MgHgZn2S4 [I-42m], Hg vacancy, in the growth that favours it most
functional: r²SCAN with HSE06 band edges
remark: further charges may be stable
formation energy with Fermi level at valence band top (charge +4): 1.55 eV
formation energy with Fermi level at valence band top (charge +2): 1.28 eV
formation energy with Fermi level at valence band top (charge 0): 2.50 eV
formation energy with Fermi level at valence band top (charge -1): 3.23 eV
formation energy with Fermi level at valence band top (charge -2): 4.56 eV

CaMgMo2N6 [P1]
functional: r2SCAN
volume: 14 Å³/atom

La3MnAlSe7 [P63]
functional: r²SCAN+rVV10
vibrational free energy (50 K): 26 meV/atom
vibrational free energy (100 K): 21 meV/atom
vibrational free energy (200 K): -3 meV/atom
vibrational free energy (298 K): -37 meV/atom
vibrational free energy (600 K): -186 meV/atom
vibrational free energy (1000 K): -444 meV/atom

Y5SbTe5 [C2/m]
functional: r²SCAN+rVV10
formation energy: -1.6 eV/atom

Sr3Hg2Mg2P4 [P-3m1]
functional: PET-OMAD-S (machine-learned potential)
lowest optical phonon at the zone centre (negative if imaginary): 47.07 cm⁻¹

SrGa4 (101) [I4/mmm]/MoS2 (0001) [P63/mmc] interface
functional: r²SCAN+rVV10
shortest distance across: 2.96 Å
interface dipole: -2.22 eV

Ti6NbCN6 [P63/mmc]
functional: r2SCAN
density: 5.80 g/cm³
energy above competing phases: 30 meV/atom
cohesive energy: 6.79 eV/atom
states at Fermi level: 0.37 per eV per atom

Sc5Pd4Si6 [Immm], (100) surface, ending in Sc5Pd4Si6 over Sc5Pd4Si6
functional: r2SCAN
work function: 4.1 eV

triclinic Ni3V2O8 [P-1]
functional: r²SCAN+rVV10
net magnetic moment: 0.3 μB/atom

orthorhombic Ti2IrSi2 [Immm]
functional: PBEsol
lowest optical phonon at the zone centre (negative if imaginary): 137.2 cm⁻¹
electron-phonon coupling constant λ: 0.615
electrons' mean free path at 300 K: 2.721 nm

tetragonal NiPtAl2 [P4/mmm], under uniaxial strain of -0.8% in the [001] direction
functional: GAM
lowest optical phonon at the zone centre (negative if imaginary): 116.7 cm⁻¹

rhombohedral Rh4As4Se3S [R3]
functional: LDA
remark: doubtful: it includes the strain energy of another functional's geometry
formation energy: -0.6 eV/atom

InGeSe [R-3m]
functional: GW (G0W0 from r²SCAN)
theoretical least direct gap: 0.79 eV
quasiparticle weight at valence top: 0.75
quasiparticle weight at conduction bottom: 0.77
theoretical band gap with spin-orbit coupling: 0.78 eV
theoretical least direct gap with spin-orbit coupling: 0.78 eV

monoclinic Ag2Sn3Se4 [C2/m], (0 0 1) facet, Ag-terminated, with Se beneath, from the bulk band edges
functional: r²SCAN+rVV10
surface electron affinity: 4.7 eV

orthorhombic HfSe3 [Cmcm], (1 1 0) facet, Se-terminated, with Se and Hf beneath
functional: r²SCAN+rVV10
tensile surface stress averaged over directions: 0.2 N/m

BiMnO4 [I41/a]
functional: r²SCAN+U
formation energy: -1.4 eV/atom